Simulation summary

Task: estimate the r2SCAN+rVV10 result for monoclinic K₂Nb₃F₉ (C2/m).
Answer: absolute VBM offset between spin channels 0.00 eV and energy separation to the next band at the valence band maximum 0.95 eV